First-principles data

In3AlSb4 (R3m, no. 160) by rMS-RPBEl -> unit-cell volume (hexagonal axes) 822.6 Å³, number of formula units Z 3
C2CuN2Se2 (C2/m, no. 12) by rVV10 -> unit-cell volume (14 atoms) 254.6 Å³
corundum-type titanium sesquioxide (R-3c, no. 167) by MACE-MPA-0 (machine-learned potential) -> unit-cell volume (hexagonal axes, 30 atoms) 316.8 Å³
K2La2Zr3SnO12 (I4mm, no. 107) by DFT (PBE) -> unit-cell volume 568.4 Å³, number of formula units Z 2
tetragonal iron monotelluride (P4/nmm, no. 129) by rev-vdW-DF2 -> unit-cell volume 84.64 Å³, number of atoms in the cell 4
zinc blende gallium(III) phosphide by r2SCAN meta-GGA -> unit-cell volume (8 atoms) 162.3 Å³
FeMoSi2 (P21, no. 4) by MACE-MPA-0 (machine-learned potential) -> unit-cell volume (Z = 2) 104.0 Å³
KHgCl3 (Pm-3m, no. 221) by DFT (PBE) -> unit-cell volume 152.2 Å³, number of formula units Z 1
ScCd2 (P6222, no. 180) by r2SCAN meta-GGA -> unit-cell volume (9 atoms) 198.0 Å³
Nb3SbS6 (P-6m2, no. 187) by r2SCAN+rVV10 -> unit-cell volume (80 atoms) 1661 Å³
CuBiOTe (P4/nmm, no. 129) by MACE-MPA-0 (machine-learned potential) -> unit-cell volume 160.3 Å³, number of formula units Z 2
In5AlAs2Sb4 (P3m1, no. 156) by PET-OMAD-S (machine-learned potential) -> unit-cell volume 377.3 Å³, number of atoms in the cell 12